First-principles data

| crystal | space group | theory | remark | result |
|---|---|---|---|---|
| CuBeGaSe$_3$ | Cm | HSE06 + spin-orbit coupling | - | carrier concentration n = p in the undoped material at 900 K 7.7e+14 cm⁻³ |
| Be$_2$Sn$_2$AsP$_3$ | C2 | HSE06 + spin-orbit coupling | - | carrier concentration n = p in the undoped material at 900 K 7.6e+15 cm⁻³ |
| Ag$_3$Sc$_3$TiS$_8$ | R$\bar{3}$m | r²SCAN + spin-orbit coupling | The undoped crystal's own electrons and holes change the coefficient by 10 μV/K or more up to 10¹⁹ per cm³ at 900 K, and the second set's often at heavier doping and lower temperature too. Those values hang on the gap, and on giving electrons and holes the same relaxation time. r2SCAN usually makes a gap too narrow. HSE06 gives these bands a gap of 1.61 eV | carrier concentration n = p in the undoped material at 600 K 7.3e+16 cm⁻³; carrier concentration n = p in the undoped material at 900 K 2.7e+18 cm⁻³ |
| BaSrBi2O6 | P21 | r²SCAN + spin-orbit coupling | The undoped crystal's own electrons and holes change the coefficient by 10 μV/K or more up to 10¹⁸ per cm³ at 600 K and up to 10¹⁹ at 900 K, and the second set's often at heavier doping and lower temperature too. Those values, of which some even have their sign reversed, hang on the gap, and on giving electrons and holes the same relaxation time. r2SCAN usually makes a gap too narrow. HSE06 gives these bands a gap of 1.00 eV | carrier concentration n = p in the undoped material at 600 K 3.1e+17 cm⁻³; carrier concentration n = p in the undoped material at 900 K 4e+18 cm⁻³ |
| Ba$_5$Bi$_2$O$_2$ | P4/mmm | r²SCAN + spin-orbit coupling | The undoped crystal's own electrons and holes change the coefficient by 10 μV/K or more up to 10¹⁸ per cm³ at 300 K, up to 10¹⁹ at 600 K and up to 10¹⁹ at 900 K, and the second set's often at heavier doping and lower temperature too. Those values hang on the gap, and on giving electrons and holes the same relaxation time. r2SCAN usually makes a gap too narrow. HSE06 gives these bands a gap of 0.16 eV | carrier concentration n = p in the undoped material at 300 K 1.1e+18 cm⁻³; carrier concentration n = p in the undoped material at 600 K 5.2e+18 cm⁻³; carrier concentration n = p in the undoped material at 900 K 1.4e+19 cm⁻³ |
| MgHg$_2$CdTe$_4$ | I$\bar{4}$2m | r²SCAN + spin-orbit coupling | The undoped crystal's own electrons and holes change the coefficient by 10 μV/K or more up to 10¹⁸ per cm³ at 600 K and up to 10¹⁹ at 900 K, and the second set's often at heavier doping and lower temperature too. Those values, of which some even have their sign reversed, hang on the gap, and on giving electrons and holes the same relaxation time. r2SCAN usually makes a gap too narrow. HSE06 gives these bands a gap of 0.85 eV | carrier concentration n = p in the undoped material at 300 K 1.3e+14 cm⁻³; carrier concentration n = p in the undoped material at 600 K 6.2e+16 cm⁻³; carrier concentration n = p in the undoped material at 900 K 6.6e+17 cm⁻³ |
| K$_2$NaInAs$_2$ | Ibam | r²SCAN + spin-orbit coupling | The undoped crystal's own electrons and holes change the coefficient by 10 μV/K or more up to 10¹⁸ per cm³ at 900 K, and the second set's often at heavier doping and lower temperature too. Those values hang on the gap, and on giving electrons and holes the same relaxation time. r2SCAN usually makes a gap too narrow. HSE06 gives these bands a gap of 1.37 eV | carrier concentration n = p in the undoped material at 900 K 4e+16 cm⁻³ |
| Rh$_6$Sn$_5$B$_2$ | P$\bar{6}$2m | HSE06 + spin-orbit coupling | - | carrier concentration n = p in the undoped material at 300 K 1.5e+21 cm⁻³; carrier concentration n = p in the undoped material at 600 K 1.6e+21 cm⁻³; carrier concentration n = p in the undoped material at 900 K 1.7e+21 cm⁻³ |
| Zr$_2$Ni$_2$InBi | I$\bar{4}$2d | HSE06 + spin-orbit coupling | - | carrier concentration n = p in the undoped material at 300 K 3.1e+15 cm⁻³; carrier concentration n = p in the undoped material at 600 K 1.2e+18 cm⁻³; carrier concentration n = p in the undoped material at 900 K 1.2e+19 cm⁻³ |
| Ruddlesden-Popper Ba$_3$Zr$_2$S$_7$ | I4/mmm | r²SCAN + spin-orbit coupling | The undoped crystal's own electrons and holes change the coefficient by 10 μV/K or more up to 10¹⁸ per cm³ at 600 K and up to 10¹⁹ at 900 K, and the second set's often at heavier doping and lower temperature too. Those values, of which some even have their sign reversed, hang on the gap, and on giving electrons and holes the same relaxation time. r2SCAN usually makes a gap too narrow. HSE06 gives these bands a gap of 1.24 eV | carrier concentration n = p in the undoped material at 600 K 5e+16 cm⁻³; carrier concentration n = p in the undoped material at 900 K 1.3e+18 cm⁻³ |
| NaGe$_3$P$_3$ | Pmc2$_1$ | r²SCAN + spin-orbit coupling | - | carrier concentration n = p in the undoped material at 900 K 1.9e+16 cm⁻³ |
| MgGeP$_2$ | I$\bar{4}$2d | r²SCAN + spin-orbit coupling | - | carrier concentration n = p in the undoped material at 900 K 2.2e+15 cm⁻³ |